Computed values

m-disilver dimolybdate was studied in DFT-r2SCAN, where its E_above_hull equals 0.0 meV per atom, its E_coh equals 4.95 eV/atom and its ρ_calc equals 5.82 g/cm^3.
Within r2SCAN+U, Ruddlesden-Popper dicalcium manganate (space group I41/acd, no. 142) is found to have an E_above_hull of 0.0 meV per atom and a ρ_calc of 4.10 g/cm^3. In the lab, Ca2MnO4 (K2NiF4 type, I4/mmm) shows a density of 4.067 g/cm³ (powder, 298 K, from measured lattice constants, X-ray density).
C16H17N5O2 (space group Cc) was studied in r2SCAN+rVV10, where its E_above_hull equals 209 meV per atom, its E_coh equals 4.94 eV/atom and its ρ_calc equals 1.45 g/cm^3.
C14H16N2O2 (space group P21, no. 4) was studied in r2SCAN+rVV10, where its E_above_hull equals 166 meV per atom, its E_coh equals 4.89 eV/atom and its ρ_calc equals 1.35 g/cm^3.
Within r2SCAN+rVV10, Ac2CeNa3S6 (space group C2/m, no. 12) is found to have an E_above_hull of 8 meV per atom, an E_coh of 4.91 eV/atom, a ρ_calc of 4.53 g/cm^3 and a formation energy with SOC of -2.090 eV/atom.
Within r2SCAN+rVV10, KMg2(HPO4)(PO4)·15H2O (space group P1, no. 1) is found to have an E_above_hull of 24 meV per atom, an E_coh of 3.95 eV/atom and a ρ_calc of 1.85 g/cm^3.
ordered Rb1.5Na0.5ZnH4 (space group P-3m1, no. 164) was studied in DFT-r2SCAN, where its E_above_hull equals 1 meV per atom, its E_coh equals 2.08 eV/atom and its ρ_calc equals 2.92 g/cm^3.
Within DFT-r2SCAN, ordered Na0.5Li0.5GaSi2O6 (space group C2, no. 5) is found to have an E_above_hull of 10 meV per atom, an E_coh of 5.75 eV/atom and a ρ_calc of 3.81 g/cm^3.
Within r2SCAN+rVV10, C8H6ClN2S2 (space group P21) is found to have an E_above_hull of 313 meV per atom, an E_coh of 4.85 eV/atom and a ρ_calc of 1.73 g/cm^3.
Within r2SCAN+rVV10, C16H14O4 (space group Cc, no. 9) is found to have an E_above_hull of 235 meV per atom, an E_coh of 5.12 eV/atom and a ρ_calc of 1.47 g/cm^3.
GdLiPo2 (space group R-3m, no. 166) was studied in r2SCAN+rVV10, where its E_above_hull equals 0.0 meV per atom, its E_coh equals 3.92 eV/atom, its ρ_calc equals 7.80 g/cm^3 and its formation energy with SOC equals -1.121 eV/atom.
V2AgF12 (space group P-1, no. 2) was studied in r2SCAN+rVV10, where its E_above_hull equals 0.0 meV per atom, its E_coh equals 4.21 eV/atom and its ρ_calc equals 3.79 g/cm^3.